DFT results

[r2SCAN meta-GGA] Sc6ZrSnO2 [Cm]: unit cell volume (Z = 2) = 373.1 Å³
[DFT (PBEsol)] CdMg7S6Se2 [P3m1]: unit cell volume (16 atoms) = 378.9 Å³
[HSE06 hybrid DFT] AgGaTe2O8 [C2/m] (remark: doubtful: it relaxed to a cell whose proportions differ from the given one's by over 8%): unit cell volume = 383.0 Å³, number of formula units Z = 2
[DFT (PBEsol)] Co7Ni [Fm-3m]: unit cell volume = 331.9 Å³, number of atoms in the cell = 32
[PET-OMat-S (machine-learned potential)] Pd2AsP3 [P1]: unit cell volume = 108.1 Å³, number of formula units Z = 1
[r2SCAN+rVV10] dysprosium(III) chloride [Cmcm]: unit cell volume (Z = 4) = 375.4 Å³
[r2SCAN meta-GGA] YPt2Ge [P63/mmc]: unit cell volume (8 atoms) = 149.0 Å³, volume per atom = 18.63 Å³
[DFT (PBEsol)] RuCo3 [P-6m2]: unit cell volume (4 atoms) = 44.86 Å³, volume per atom = 11.22 Å³
[r2SCAN+rVV10] bismuth tribromide [Pnma]: unit cell volume = 503.5 Å³, number of formula units Z = 4
[r2SCAN+D3(BJ)] In3GaTe2SeS [Cm]: unit cell volume (16 atoms) = 502.5 Å³
[MS2] alpha-WB [I41/amd]: unit cell volume = 163.7 Å³, number of formula units Z = 8
[r2SCAN meta-GGA] Ni6InGaN [P4/nmm]: unit cell volume (18 atoms) = 203.4 Å³
[r2SCAN meta-GGA] Ca3RhGa3 [C2/m]: unit cell volume = 654.1 Å³, number of formula units Z = 4
[MACE-MPA-0 (machine-learned potential)] Ba2TiSnO6 [P4/mmm]: unit cell volume (10 atoms) = 138.4 Å³
[MACE-MPA-0 (machine-learned potential)] Co3Al2 [P4/mmm]: unit cell volume (10 atoms) = 114.9 Å³
[r2SCAN meta-GGA] Ag2InBS4 [I-4]: unit cell volume = 323.5 Å³, number of formula units Z = 2
[PET-MAD-S 1.6 (machine-learned potential)] CsAgGeF6 [P312]: unit cell volume (9 atoms) = 179.8 Å³
[PET-OMAD-S (machine-learned potential)] CdZn2S3 [R3m]: unit cell volume (hexagonal axes) = 377.7 Å³, number of formula units Z = 3
[r2SCAN meta-GGA] CrMnAl [I4mm]: unit cell volume (Z = 2) = 70.50 Å³
[r2SCAN meta-GGA] beta-thorium diarsenide: unit cell volume = 145.3 Å³, number of formula units Z = 2
[r2SCAN+rVV10] Ba10In12OSe9 [Cm]: unit cell volume = 2062 Å³, number of atoms in the cell = 64
[r2SCAN meta-GGA] fcc palladium: unit cell volume = 59.66 Å³, number of atoms in the cell = 4
[r2SCAN meta-GGA] Ca3AlSb3 [Pnma]: unit cell volume = 832.2 Å³, number of formula units Z = 4, volume per atom = 29.72 Å³
[DFT (PBEsol)] La6ZnInC2 [P4/mmm]: unit cell volume (Z = 1) = 271.5 Å³
[r2SCAN+U] KSr2PuBr8 [P2/m]: unit cell volume (12 atoms) = 460.9 Å³
[r2SCAN+rVV10] CaHSeI [Ima2]: unit cell volume = 461.0 Å³, number of atoms in the cell = 16
[r2SCAN meta-GGA] BaB2S4 [P21/c]: unit cell volume (Z = 4) = 569.2 Å³
[r2SCAN meta-GGA] CaMg9O10 [Cmmm]: unit cell volume = 393.6 Å³, number of formula units Z = 2
[r2SCAN+rVV10] anorpiment (diarsenic trisulfide) [P-1]: unit cell volume = 493.8 Å³, number of atoms in the cell = 20
[r2SCAN meta-GGA] MnCr3Pt12 [Im-3m]: unit cell volume = 474.0 Å³, number of atoms in the cell = 32
[DFT (PBEsol)] AuCu3In4 [P3m1]: unit cell volume (Z = 1) = 148.2 Å³
[DFT (PBEsol)] Ca4Pd3Ag [Pmm2]: unit cell volume = 186.4 Å³, number of formula units Z = 1